Mo3CoPt2Si3 (space group P3m1)
functional: DFT (PBE)
volume of the unit cell (9 atoms): 144.8 Å³
volume per atom: 16.09 Å³

Bi2RhNiY2 (space group P-4m2, No. 115)
functional: r2SCAN meta-GGA
unit-cell volume: 140.6 Å³
number of atoms in the cell: 6

BaNiC (space group C2/m)
functional: r2SCAN meta-GGA
unit cell volume (Z = 4): 236.4 Å³
volume per atom: 19.70 Å³

GaCu2Pt2Ni (space group P2/m, No. 10)
functional: r2SCAN meta-GGA
unit cell volume: 77.78 Å³
number of formula units Z: 1